- LaCoHf2N4 [Immm, orthorhombic]: PET-OMat, harmonic, on a structure that the potential relaxed and DFT didn't upper-to-lower edge frequency ratio of the lowest phonon band gap (machine-learning potential, 1 if no gap) 1.09, MLIP zero-point energy E_ZPE 60.7 meV per atom, vibrational entropy at 298 K from a machine-learning potential 170.4 J/(mol K)
- filled skutterudite CeOs4P12: r²SCAN molar heat capacity at constant volume at 50 K 49 J/(mol K), molar heat capacity at constant volume at 100 K 146 J/(mol K), molar heat capacity at constant volume at 200 K 294 J/(mol K), molar heat capacity at constant volume at 298 K 355 J/(mol K), molar heat capacity at constant volume at 600 K 405 J/(mol K), molar heat capacity at constant volume at 1000 K 416 J/(mol K)
- amorphous Si–C (17 at.% Si and 83 at.% C, ρ = 2.499 g/cm³): r2SCAN+rVV10 (remark: a learned potential made the glass) lattice vibrational entropy at 300 K 0.912 k_B per atom, phonon zero-point energy 140 meV per atom
- amorphous Ca0.68Zr0.2Mg0.05B0.07: r²SCAN (remark: a learned potential made the glass; the alloy has partly unmixed) electronic DOS g(EF) 1.1 per eV per atom, unrenormalized Sommerfeld coefficient γ 3.0 ×10⁻⁴ k_B/K per atom
- amorphous Fe51P23Co18B8: r²SCAN (remark: a learned potential made the glass) lattice vibrational entropy at 300 K 3.14 k_B per atom, phonon zero-point energy 45.7 meV per atom
- Na2SnTeO6 [P21/c]: r²SCAN molar heat capacity at constant volume at 50 K 22 J/(mol K), molar heat capacity at constant volume at 100 K 80 J/(mol K), molar heat capacity at constant volume at 200 K 155 J/(mol K), molar heat capacity at constant volume at 298 K 193 J/(mol K), molar heat capacity at constant volume at 600 K 231 J/(mol K), molar heat capacity at constant volume at 1000 K 243 J/(mol K)
- Ni2PdP [Cmcm, orthorhombic]: r2SCAN, quasi-harmonic to first order, at constant pressure, with the electrons' part, if any constant-pressure heat capacity Cp at 300 K computed with the r2SCAN functional 94.0 J/(mol K)
- full-Heusler TiFe2Si, (110) surface, 9.9 Å slab: PBEsol+DMFT γel 11.192 mJ/(mol K²)
- ordered Hf0.5Ti0.5In [P4/mmm, tetragonal]: r²SCAN formation energy relative to the convex hull 0.0 meV per atom, cohesive energy per atom 4.22 eV/atom, electronic DOS g(EF) 0.60 per eV per atom, γ_band 2.84 mJ/(mol K²), D_calc 9.33 g cm⁻³, E_form (SOC) -0.266 eV/atom
- Y3AlGe3 [Cmcm]: r²SCAN formation energy relative to the convex hull 6 meV per atom, cohesive energy per atom 4.80 eV/atom, electronic DOS g(EF) 0.48 per eV per atom, γ_band 7.91 mJ/(mol K²), D_calc 5.60 g cm⁻³
- LiYS2 [R-3m, rhombohedral]: r²SCAN lattice vibrational entropy at 50 K 8.0 J/(mol K), lattice vibrational entropy at 100 K 32.4 J/(mol K), lattice vibrational entropy at 200 K 81.2 J/(mol K), lattice vibrational entropy at 298 K 116.4 J/(mol K), lattice vibrational entropy at 600 K 183.2 J/(mol K), lattice vibrational entropy at 1000 K 233.6 J/(mol K)
- ScHfCo2Al4 [Amm2, orthorhombic]: r²SCAN formation energy relative to the convex hull 33 meV per atom, cohesive energy per atom 4.78 eV/atom, electronic DOS g(EF) 0.60 per eV per atom, γ_band 11.36 mJ/(mol K²), D_calc 6.03 g cm⁻³, E_form (SOC) -0.509 eV/atom
- CsHS2O7 [P-1, triclinic]: r²SCAN molar heat capacity at constant volume at 50 K 62 J/(mol K), molar heat capacity at constant volume at 100 K 94 J/(mol K), molar heat capacity at constant volume at 200 K 135 J/(mol K), molar heat capacity at constant volume at 298 K 168 J/(mol K), molar heat capacity at constant volume at 600 K 223 J/(mol K), molar heat capacity at constant volume at 1000 K 250 J/(mol K)
- CaRhSn [P4/nmm, tetragonal]: r²SCAN formation energy relative to the convex hull 18 meV per atom, cohesive energy per atom 4.33 eV/atom, electronic DOS g(EF) 0.59 per eV per atom, γ_band 4.17 mJ/(mol K²), D_calc 6.24 g cm⁻³, E_form (SOC) -0.731 eV/atom
- AlTiBO5 [P-1, triclinic]: r2SCAN+U, harmonic, at constant volume r2SCAN+U harmonic constant-volume heat capacity at 298 K 123.2 J/(mol K)
- RbCO2N4 [C2/c, monoclinic]: r²SCAN lattice vibrational entropy at 50 K 28.0 J/(mol K), lattice vibrational entropy at 100 K 64.8 J/(mol K), lattice vibrational entropy at 200 K 119.2 J/(mol K), lattice vibrational entropy at 298 K 160.8 J/(mol K), lattice vibrational entropy at 600 K 256.0 J/(mol K), lattice vibrational entropy at 1000 K 344.0 J/(mol K)